Computed values

Crystal, Symmetry, System, Theory, Remark, Result
K2TlNpS4 (potassium thallium neptunium sulfide), P2/m, -, r2SCAN+rVV10, -, distance to the convex hull 76 meV/atom; cohesive energy Ec 4.02 eV atom⁻¹; crystallographic density Dx 4.91 g/cc; heat of formation with spin-orbit effects included -1.330 eV atom⁻¹
(101)-oriented La3Pt2Si2N3 surface, I4/mmm, terminated by half a plane of La over N and La, r²SCAN, -, WF 2.09 eV
CoGa3(111) (P4_2/mnm)/SrMg2As2(0001) (P-3m1) interface, -, -, r2SCAN+rVV10 with HSE06 band edges, this method failed a lab check: a barrier's change between two metals on one substrate, n-type barrier height 0.74 eV; p-type barrier height 1.11 eV
"Nb(110) (Im-3m)/La2O2S(0001) (P-3m1) stack, lattice match 2", -, -, r2SCAN+rVV10, this method failed a lab check: work of separation, work of separation W_sep 1.68 J/m2
Ag7SeS2F2, Imm2, -, r²SCAN, -, EFG tensor eigenvalue Vzz for Se -15.9 ×10²¹ V/m²; Se-site field-gradient asymmetry parameter 0.01; EFG tensor eigenvalue Vzz for S 2.32 ×10²¹ V/m²; S-site field-gradient asymmetry parameter 0.60; modulus of the sulfur nuclear quadrupole coupling e²Qq/h 3.89 MHz; highest pure quadrupole resonance frequency of sulfur 2.06 MHz
marcasite-type iron diphosphide, Pnnm, vacant phosphorus site (Va_P), r2SCAN with HSE06 band edges, -, full width at half maximum of the emission band at 300 K for hole capture at charge 0 0.27 eV
SrLaMnRuO6, Pc, -, r2SCAN+U, -, formation enthalpy -2.58 eV atom⁻¹
CuCoAs2O7, P1, -, r2SCAN+U and HSE06, -, static relative permittivity 10.9
MgZn2O3 (magnesium zinc oxide), P-3m1, -, r²SCAN, -, Bader volume averaged over Mg sites 4.5 Å³; Bader volume averaged over Zn sites 8.5 Å³; Bader volume averaged over O sites 12.0 Å³
Ta2Ir2GaSb (tantalum iridium gallium antimonide), I-42d, at 600 K, r²SCAN, -, "single-grain lattice thermal conductivity κl (a axis, 100 nm grain) 6.3 W/(m·K); lattice thermal conductivity κL of an individual 100 nm crystallite along the b axis 6.3 W/(m·K); lattice thermal conductivity κL of an individual 100 nm crystallite along the c axis 5.7 W/(m·K)"
Sr2ZnGeSi2, Pmm2, spin-orbit: if heavy, r2SCAN with the coupling to phonons, -, "Sommerfeld coefficient γ (r2SCAN, SOC-corrected where applicable) 7.54 mJ/(mol K²)"
CuZnPdO4 (copper zinc palladium oxide), Imma, -, r²SCAN, -, "rms displacement u_rms of Pd along [100] at T = 298 K 0.059 Å; RMS atomic displacement (Pd, b axis, 298 K) 0.052 Å; u_rms of Pd along c at 298 K 0.059 Å; rms displacement u_rms of O along [100] at T = 298 K 0.076 Å; RMS atomic displacement (O, b axis, 298 K) 0.071 Å; u_rms of O along c at 298 K 0.080 Å"